NbRh2 (Fd-3m, No. 227), lattice fixed to that of NbCo2 by PBEsol -> isotropic Poisson ratio (VRH) 0.338, polycrystalline longitudinal sound velocity 8.379 km/s, vt (polycrystal) 4.145 km/s, elastic-constant Debye temperature TD 601.3 K